Calculated properties

crystal; space group; method; result
monoclinic Ag2NiMn2S6; C2/m, No. 12; DFT-r2SCAN; magnon energy bandwidth 145 meV
tetragonal ZrTi2In; P4/mmm, No. 123; DFT-r2SCAN; "magnon energy bandwidth 218 meV; maximum magnon velocity v_max 54 km s⁻¹"